{"compound": "double perovskite Pb2MgTeO6", "space_group": "R-3", "method": "a calculation of effective masses (r2SCAN on HSE06's structure, without spin-orbit coupling)", "smallest principal effective mass of holes [m0]": 0.95, "highest hole effective mass in any crystal direction [m0]": 1.89, "splitting between the top two valence bands at the VBM [eV]": 0.54, "minimum energy separation to the next conduction band for states near the CBM [eV]": 3.47, "minimum energy spacing between the highest and second-highest valence bands near the band edge [eV]": 0.23}
{"compound": "hexagonal trilithium antimonide", "space_group": "P63/mmc", "method": "a calculation of effective masses (r2SCAN on HSE06's structure, without spin-orbit coupling)", "smallest principal effective mass of holes [m0]": 0.59, "highest hole effective mass in any crystal direction [m0]": 1.79, "splitting between the top two valence bands at the VBM [eV]": 0.00, "minimum energy separation to the next conduction band for states near the CBM [eV]": 3.62, "minimum energy spacing between the highest and second-highest valence bands near the band edge [eV]": 0.00}
{"compound": "LaZn3N3", "space_group": "P63/m", "method": "a calculation of effective masses (r2SCAN on HSE06's structure, without spin-orbit coupling)", "smallest principal effective mass of holes [m0]": 0.21, "highest hole effective mass in any crystal direction [m0]": 1.17, "splitting between the top two valence bands at the VBM [eV]": 1.23, "minimum energy separation to the next conduction band for states near the CBM [eV]": 0.51, "minimum energy spacing between the highest and second-highest valence bands near the band edge [eV]": 0.99, "average effective mass of the heavier carrier (r2SCAN) [m0]": 0.47}
{"compound": "lanthanum cobaltate", "space_group": "P-1", "method": "r2SCAN", "smallest principal effective mass of holes [m0]": 3.04, "highest hole effective mass in any crystal direction [m0]": 6.33, "m*_DOS,h [m0]": 7.20, "splitting between the top two valence bands at the VBM [eV]": 0.39, "minimum energy spacing between the highest and second-highest valence bands near the band edge [eV]": 0.02, "abs(Ev↑ − Ev↓) [eV]": 0.09}
{"compound": "WMo3Se2S6", "space_group": "P-6m2", "method": "r2SCAN+D4", "smallest principal effective mass of holes [m0]": 0.54, "highest hole effective mass in any crystal direction [m0]": 34.65, "splitting between the top two valence bands at the VBM [eV]": 0.88, "average in-plane hole effective mass [m0]": 0.54}